Crystal  Space group  Theory  Electric field gradient (EFG) Vzz at barium nuclei [×10²¹ V/m²]  Quadrupole asymmetry parameter for barium  abs(CQ) for Ba [MHz]  Highest-frequency Ba NQR line [MHz]  Electric field gradient (EFG) Vzz at phosphorus nuclei [×10²¹ V/m²]  Quadrupole asymmetry parameter for phosphorus
trigonal BaCo2P2  P3221, #154  DFT-r2SCAN  9.03  0.51  51.5  26.9  1.77  0.77